First-principles data

Compound, Space group, System, Theory, Result
orthorhombic Zr3ZnC, No. 63, -, r2SCAN, "r2SCAN square-wire resistivity ρ (w = 8 nm, T = 300 K, any SOC correction included) 41.7 micro-ohm cm; Drude relaxation time at room temperature (r2SCAN, with any spin-orbit correction) 8.1 fs; Ziman resistivity ρ_e-ph at T = 77 K (r²SCAN plus SOC correction, if any) 9.62 micro-ohm cm; plasma energy ħω_p calculated with r2SCAN, including any SOC shift 3.15 eV; phonon-limited TCR at room temperature (r2SCAN, including any SOC correction) 0.371 % per K; electrical resistivity anisotropy ratio (max/min) 2.79"
hexagonal TiAs, No. 194, -, r2SCAN, "r2SCAN square-wire resistivity ρ (w = 8 nm, T = 300 K, any SOC correction included) 53.5 micro-ohm cm; Drude relaxation time at room temperature (r2SCAN, with any spin-orbit correction) 20.0 fs; Ziman resistivity ρ_e-ph at T = 77 K (r²SCAN plus SOC correction, if any) 3.96 micro-ohm cm; plasma energy ħω_p calculated with r2SCAN, including any SOC shift 2.58 eV; phonon-limited TCR at room temperature (r2SCAN, including any SOC correction) 0.385 % per K; maximum-to-minimum directional resistivity ratio from r2SCAN with any spin-orbit coupling correction 1.39"
trigonal Sc2ZrN3, No. 164, spin-orbit: if heavy, r2SCAN, "r2SCAN square-wire resistivity ρ (w = 8 nm, T = 300 K, any SOC correction included) 31.3 micro-ohm cm"
tetragonal Zr2Si, No. 140, -, r2SCAN, "r2SCAN square-wire resistivity ρ (w = 8 nm, T = 300 K, any SOC correction included) 20.0 micro-ohm cm; Drude relaxation time at room temperature (r2SCAN, with any spin-orbit correction) 19.1 fs; Ziman resistivity ρ_e-ph at T = 77 K (r²SCAN plus SOC correction, if any) 2.44 micro-ohm cm; plasma energy ħω_p calculated with r2SCAN, including any SOC shift 3.54 eV; phonon-limited TCR at room temperature 0.380 % per K; maximum-to-minimum directional resistivity ratio from r2SCAN with any spin-orbit coupling correction 2.61"